Simulation summary

aluminium fluoride in No. 63, S-on-F substitution, site 16h at 0.18 0.11 0.53
functional: r2SCAN with HSE06 band edges
remark: further charges may be stable
triple donor level (2+/3+) below Ec: 9.16 eV
double donor level (1+/2+) above Ev: 2.67 eV
double donor level (1+/2+) below Ec: 7.59 eV
donor level (0/1+) above Ev: 3.29 eV
donor ionization energy (0/1+): 6.97 eV

Cs3Y(PO4)2 in P21, V on Y's site, site 2a at 0.16 0.15 0.66
functional: DD-RSH-CAM
double donor level (1+/2+) below Ec: 8.18 eV
donor level (0/1+) above Ev: 2.68 eV
donor ionization energy (0/1+): 6.13 eV
acceptor ionization energy (1-/0): 5.97 eV
acceptor level (1-/0) below Ec: 2.84 eV

bixbyite indium(III) oxide in No. 206, Br-on-O substitution
functional: r2SCAN with HSE06 band edges
remark: further charges may be stable
donor ionization energy (0/1+): 0.03 eV